RaAl(BO3)F2 (space group P63/m, hexagonal) was studied in r²SCAN, where its B–O nearest-neighbor distance equals 1.37 Å, its Al–O nearest-neighbor distance equals 1.79 Å, its Al–F nearest-neighbor distance equals 1.85 Å and its Ra–F nearest-neighbor distance equals 2.91 Å.
NaCuScCl5 (space group C2/c) was studied in r²SCAN, where its Cu–Cl nearest-neighbor distance equals 2.28 Å, its Sc–Cl nearest-neighbor distance equals 2.48 Å and its Na–Cl nearest-neighbor distance equals 2.76 Å.
Li2AuIn (space group F-43m, cubic) was studied in r²SCAN, where its Au–In nearest-neighbor distance equals 2.81 Å, its Li–Au nearest-neighbor distance equals 2.81 Å and its dNN(Li–Li) equals 2.81 Å.
C16H12ClN3S (space group P-1, triclinic) was studied in r2SCAN+rVV10, where its C–H nearest-neighbor distance equals 1.08 Å, its C–N nearest-neighbor distance equals 1.29 Å, its dNN(C–C) equals 1.38 Å, its C–S nearest-neighbor distance equals 1.73 Å and its C–Cl nearest-neighbor distance equals 1.74 Å.
Within r2SCAN+rVV10, C14H15N3OS2 (space group P-1, triclinic) is found to have a C–H nearest-neighbor distance of 1.08 Å, a C–O nearest-neighbor distance of 1.23 Å, a C–N nearest-neighbor distance of 1.29 Å, a dNN(C–C) of 1.38 Å and a C–S nearest-neighbor distance of 1.67 Å.
Within r²SCAN, Y2Sc3Sn4 (space group P21/c) is found to have a Sc–Sn nearest-neighbor distance of 2.90 Å and an Y–Sn nearest-neighbor distance of 3.06 Å.
BaFeMo2O8 (space group C2/m, monoclinic) was studied in r2SCAN+U, where its Mo–O nearest-neighbor distance equals 1.75 Å, its Fe–O nearest-neighbor distance equals 2.08 Å and its Ba–O nearest-neighbor distance equals 2.78 Å.
Within r²SCAN, CaWO4 (space group P21/c) is found to have a W–O nearest-neighbor distance of 1.84 Å and a Ca–O nearest-neighbor distance of 2.27 Å.